We ran r²SCAN on tetragonal Fe₇SnN₂ [P4/mmm, no. 123] and found that its density ρ is 7.74 g/cm^3. We ran r2SCAN+U on tetragonal Mn₂MoO₆ [P4₂/mnm, no. 136] and found that its density ρ is 5.20 g/cm^3.